rocksalt barium monoxide (Fm-3m, #225) | GGA-PBEsol | atomic volume: 20.7 Å3/atom
Zn5Pd7Y (Imm2, #44) | r²SCAN | atomic volume: 15.3 Å3/atom
RhFr2F5 (P4/mmm, #123), -3% (001) biaxial strain | r²SCAN | atomic volume: 22.0 Å3/atom
Ag2NiLa2 (C2/m, #12) | r²SCAN | atomic volume: 24.8 Å3/atom
Ga3Au4AgY2 (P-4m2, #115) | r²SCAN | atomic volume: 20.0 Å3/atom
Ru2Ge (Immm) | LDA | atomic volume: 14.0 Å3/atom
Sn4C2AsSe (P-6m2, #187) | HSE06 | atomic volume: 18.5 Å3/atom
Ta8C7 (P-3m1, #164) | r²SCAN | atomic volume: 11.7 Å3/atom